{"compound": "quaternary Heusler MnRhCoSn", "method": "PET-OMat-S (machine-learned potential)", "unit cell volume (Z = 4) [Å³]": 234.5}
{"compound": "Rb2PbSe2O8", "space_group": "R-3m", "method": "PBEsol", "unit cell volume (hexagonal axes, Z = 3) [Å³]": 631.9, "volume per atom [Å³]": 16.20}
{"compound": "TaTiB2", "space_group": "R-3m", "method": "PBE", "volume of the unit cell (hexagonal axes) [Å³]": 142.7, "number of atoms in the cell": 12, "volume per atom [Å³]": 11.89}
{"compound": "Cu8ZnCoTa6O24", "space_group": "R3", "method": "r2SCAN", "conventional cell volume (hexagonal axes) [Å³]": 1303, "number of atoms in the cell": 120}
{"compound": "CaCN2 (calcium carbodiimide)", "space_group": "I-42d", "method": "PET-OMAD-S (machine-learned potential)", "cell volume [Å³]": 604.3, "number of formula units Z": 8}
{"compound": "Cr2SnO6", "space_group": "P42/mnm", "method": "PBE", "unit cell volume [Å³]": 190.6, "number of atoms in the cell": 18}
{"compound": "hexagonal trirubidium arsenide", "method": "PBEsol+D3", "cell volume V [Å³]": 324.1, "number of atoms in the cell": 8}
{"compound": "Rb2HfBr6", "space_group": "Fm-3m", "method": "HSE06", "unit cell volume [Å³]": 1292, "number of atoms in the cell": 36, "volume per atom [Å³]": 35.89}
{"compound": "Ir2PtNiGe4", "space_group": "Pm", "method": "PBE", "volume of the conventional unit cell [Å³]": 125.4, "number of formula units Z": 1}
{"compound": "Ta2O3Cl3", "space_group": "Cmmm", "method": "HSE06", "volume of the conventional unit cell (Z = 8) [Å³]": 1578}
{"compound": "CsDyS2", "space_group": "R-3m", "method": "PET-OMat-S (machine-learned potential)", "volume of the conventional unit cell (hexagonal axes) [Å³]": 352.8, "number of atoms in the cell": 12}
{"compound": "Y2CI2", "space_group": "P-3m1", "method": "HSE06+D3(BJ)", "unit cell volume (Z = 1) [Å³]": 127.5}
{"compound": "MgNiF6", "space_group": "P312", "method": "r2SCAN+U", "unit cell volume (8 atoms) [Å³]": 84.64}
{"compound": "Fe2CuAuP2", "space_group": "Pm", "method": "r2SCAN+rVV10", "volume of the conventional unit cell [Å³]": 306.5, "number of atoms in the cell": 24}
{"compound": "Ni2Al2O5", "space_group": "Pmma", "method": "r2SCAN+U", "cell volume [Å³]": 668.2, "number of atoms in the cell": 72}
{"compound": "InScN2", "space_group": "P3m1", "method": "PBEsol", "conventional cell volume [Å³]": 59.12, "number of formula units Z": 1, "volume per atom [Å³]": 14.78}